Computed values

When InAlB2N4 in I-42m is calculated with MACE-MPA-0 (machine-learned potential), the cell volume V is 147.3 Å³ and the number of atoms in the cell is 16.

When tetrabromosilane (SiBr4) in I-42m, No. 121 is calculated with DFT-LDA, the cell volume V is 302.4 Å³, the number of formula units Z is 2 and the volume per atom is 30.24 Å³.

When NiPdSi in P4/nmm, No. 129 is calculated with DFT (r2SCAN), the cell volume V (6 atoms) is 82.38 Å³ and the volume per atom is 13.73 Å³.

When BaLa2O4 in R3m, No. 160 is calculated with hybrid DFT (HSE06), the cell volume V (hexagonal axes, Z = 24) is 3420 Å³ and the volume per atom is 20.36 Å³.